According to r2SCAN+U, Ba3Fe2O8 [C2/m] has a net magnetic moment μ of 0.00 Bohr magnetons per atom. At the DFT (PBEsol) level, CaCrOS [Cmc21] shows a net magnetic moment μ of 0.00 Bohr magnetons per atom. At the r2SCAN+U level, TiVO4 [P21] (remark: the magnetic order is undecided) shows a net magnetic moment μ of 0.17 Bohr magnetons per atom. At the DFT (r2SCAN) level, ThCoGe [Pnma] shows a net magnetic moment μ of 0.32 Bohr magnetons per atom. At the DFT (r2SCAN) level, Pr2SbO2 [I4/mmm, tetragonal] (remark: 4f moments left out) shows a net magnetic moment μ of 0.00 Bohr magnetons per atom. At the r2SCAN+rVV10 level, KTl2BSe3 [P21/m, monoclinic] shows a net magnetic moment μ of 0.00 Bohr magnetons per atom. According to hybrid DFT (HSE06), ordered Ge0.25Si0.75C [Pmn21, orthorhombic] has a net magnetic moment μ of 0.00 Bohr magnetons per atom. According to DFT (r2SCAN), Ti7MnFe16Si8 [R3m, rhombohedral] has a net magnetic moment μ of 0.09 Bohr magnetons per atom. According to DFT (r2SCAN), ThRuC2 [P41, tetragonal] has a net magnetic moment μ of 0.00 Bohr magnetons per atom. According to DFT (r2SCAN), Zr3Mn3Ge2Si [P-62m, hexagonal] has a net magnetic moment μ of 0.91 Bohr magnetons per atom. According to r2SCAN+rVV10, Zn3Mo2O9 [P21/m, monoclinic] has a net magnetic moment μ of 0.00 Bohr magnetons per atom. At the r2SCAN+U level, Tl3BaMn2F9 [P-3m1, trigonal] shows a net magnetic moment μ of 0.00 Bohr magnetons per atom. At the r2SCAN+U level, ordered Zr0.5Ti0.5O2 [C2, monoclinic] shows a net magnetic moment μ of 0.00 Bohr magnetons per atom. At the DFT (r2SCAN) level, Sr2Ti2Sb2OF2 [I4/mmm] shows a net magnetic moment μ of 0.00 Bohr magnetons per atom. At the DFT (r2SCAN) level, NiTa2NbN4 [Pnnm, orthorhombic] (remark: the magnetic order is undecided) shows a net magnetic moment μ of 0.00 Bohr magnetons per atom. At the DFT (r2SCAN) level, Y5Co2Ag2 [P-1, triclinic] shows a net magnetic moment μ of 0.00 Bohr magnetons per atom.